DFT results

## YScAu6 (Pmm2), (010) surface, ending in half a plane of Au over YAu
r²SCAN results
work function: 4.30 eV

## CaPtSi₃ (I4mm, no. 107), neutral Ca vacancy (V_Ca), calcium chemical potential at its upper limit
r²SCAN results
unrelaxed formation energy: 3.54 eV
change of net moment: 0.0 μB

## Y₂TiVO₆ (P2₁/c, no. 14)
r²SCAN+U results
elastic constant (C11): 295 GPa
elastic constant (C12): 151 GPa
elastic constant (C13): 109 GPa
elastic constant (C22): 331 GPa
elastic constant (C23): 124 GPa
elastic constant (C33): 292 GPa

## MoNiB (Pnma, no. 62)
r²SCAN results
density: 8.98 g/cm³
energy above competing phases: 15 meV/atom
cohesive energy: 5.90 eV/atom
states at Fermi level: 0.59 per eV per atom

## V4OF11 (P1)
r²SCAN+U results
electron density of states mass: 6.5 m_e
effective density of conduction states at 300 K: 4.1e+20 per cm³
distance to the next conduction band of its spin: 0.24 eV
distance to the conduction bottom of the other spin: 1.08 eV
hole mass: 8.5 m_e
hole density of states mass: 6.6 m_e

## TiV₂O₇ (Pa3̄, no. 205)
r²SCAN results
electron Frohlich coupling: 2.26
electron polaron binding: 196 meV
mean longitudinal polar phonon: 84 meV

## C8H12N4 (P-1), at 1 GPa
DD-r²SCANH results
calculated smallest direct gap: 7.255 eV

## Er2GeCl2 (P-3m1)
HSE06 results
remark: 4f levels left out
calculated band gap: 0.36 eV

## Ga₈BiAs₆N (F4̄3m, no. 216)
r²SCAN results
bulk modulus: 69 GPa

## SnSb₂Te₄ (R3̄m, no. 166)
r²SCAN+SOC results
remark: The undoped crystal's own electrons and holes change the coefficient by 10 μV/K or more up to 10¹⁸ per cm³ at 300 K, up to 10¹⁹ at 600 K and up to 10²⁰ at 900 K, and the second set's often at heavier doping and lower temperature too. Those values hang on the gap, and on giving electrons and holes the same relaxation time. r2SCAN usually makes a gap too narrow. HSE06 gives these bands a gap of 0.12 eV
undoped Seebeck coefficient (a, 600 K): 68 μV/K
undoped Seebeck coefficient (c, 600 K): 322 μV/K
undoped Seebeck coefficient (c, 900 K): 230 μV/K

## Ta2PtPd4 (C2/m), (100) surface, 4.4 Å film
HSE06 results
work function: 4.39 eV

## Na2DySbTe4 (P2/m)
r²SCAN+rVV10 results
energy of formation: -1.04 eV/atom